Within optB86b-vdW, Li2TaN2F (P-3m1) is found to have a total spin moment per formula unit of 0.00 μB. Within r2SCAN+U, the lithium nickel titanium oxide Li2Ni3TiO6 (Fmmm) is found to have a net moment of 0.00 μB/formula unit. Within r2SCAN, Hf20VAg3Sn12 intermetallic (P-31m) is found to have a total magnetic moment per formula unit of 0.00 μB. Within r2SCAN, the hafnium telluride Hf2Te (P6_3/mmc) is found to have a magnetic moment of 0.00 μB/formula unit. Within vdW-DF-C09, the cobalt chromium gallium oxide Co2CrGaO6 (R3) (remark: another spin order may be lower) is found to have a magnetic moment per formula unit of 3.0 μB. Within r2SCAN, SrV4N4 (I4/m) is found to have a magnetic moment per formula unit of 0.00 μB. FeCo2Ni (P-6m2) was studied in LAK (remark: another spin order may be lower), where its net moment per formula unit equals 7.08 μB. Sc2Mn2Si2C (I4/mmm) was studied in r2SCAN, where its total magnetization equals 0.00 μB per formula unit.